Simulation summary

compound & symmetry & case & theory & remark & result \\
\hline
NbV3W & C2/m & - & r²SCAN & - & V$_{zz}$ at the Nb nucleus 4.28 ×10²¹ V/m²; quadrupole asymmetry parameter for niobium 0.23; Nb quadrupolar coupling constant C$_Q$ (absolute value) 33.1 MHz; highest ν$_{NQR}$(Nb) 5.49 MHz; V$_{zz}$ at the W nucleus -5.81 ×10²¹ V/m²; quadrupole asymmetry parameter for tungsten 0.74 \\
ZnIn2Ga3 & Cm & - & r²SCAN & - & E$_f$ 0.1 eV atom⁻¹ \\
ordered Hg$_{0.75}$Zn$_{0.25}$Se$_{0.5}$Te$_{0.5}$ (11$\bar{2}$0) surface & R3m, No. 160 & slab thickness = 11.0 Å & r²SCAN & - & surface ionization potential 5.3 eV \\
RuFeIr$_4$ intermetallic & Pmmm, No. 47 & (110) face, slab thickness = 6.5 Å & TASK & - & density of states within about 0.2 eV of the Fermi energy 0.979 states/eV per atom; spin polarisation near the Fermi level -0.19 %; maximum site-projected spin moment 3.354 μB \\
Er$_3$BeCrS$_7$ (erbium beryllium chromium sulfide) & P6$_3$, No. 173 & - & r²SCAN & - & shear elastic modulus 43.7 GPa; modulus of elasticity 105 GPa; Poisson's ratio (μ) 0.20; theoretical density 5.59 g/cm3; incompressibility K 57.8 GPa; A$_U$ 0.08 \\
Na3UGe2Te6 & C2/m & - & r2SCAN+rVV10 & - & Te 5s electron count per atom (filled states) 1.7; tellurium 5s band centre (filled states only, valence band top at zero) -10.52 eV; Te 5p electron count per atom (filled states) 4.5; tellurium 5p band centre (filled states only, valence band top at zero) -1.91 eV \\
Li$_3$Ba$_3$CaLuHfO$_9$ & C222$_1$, No. 20 & - & r²SCAN & - & theoretical density 6.39 g/cm3; energy relative to competing phases 28 meV atom⁻¹; energy of cohesion 5.75 eV atom⁻¹ \\
Ce(111) coating on Mo$_2$C(111) & - & - & r2SCAN+rVV10 & this method failed its lab check & reversible work per unit area to separate the interface into two free surfaces 3.62 J m-2; W$_{ad}$ (capped at 2γ_metal) 2.87 J m-2; Young contact angle θ$_Y$ 0 deg \\
CuIrO3 & Fd-3m & - & r²SCAN & - & theoretical density 8.90 g/cm3; energy relative to competing phases 324 meV atom⁻¹; energy of cohesion 4.46 eV atom⁻¹; DOS(E$_F$) 0.41 per eV per atom \\
AgAu$_7$Zn$_2$ intermetallic & I4/mmm, No. 139 & - & r²SCAN & - & ω$_p$ 7.28 eV; rms band velocity at the Fermi level 12.1 ×10⁵ m/s; figure of merit ρ$_{0λ}$ 12.0 ×10⁻¹⁶ Ω m²; lowest free-carrier plasma energy 6.92 eV; ω$_p$,max 7.45 eV; resistivity–mean free path product along the best axis 11.9 ×10⁻¹⁶ Ω m² \\
indium tellurate & P321, No. 150 & - & r²SCAN & - & largest thickness-shear coupling k² 0.4 %; highest transverse thin-film piezoelectric coefficient e$_{31}$,f 0.30 C m⁻²; energy harvesting figure of merit in the optimum orientation 0.9 GPa \\
potassium lead hexanitrocuprate(II) & Fmmm, No. 69 & - & r2SCAN+U & - & E above hull 136 meV atom⁻¹; theoretical density 3.43 g/cm3; ΔE$_f$ with SOC -0.706 eV atom⁻¹ \\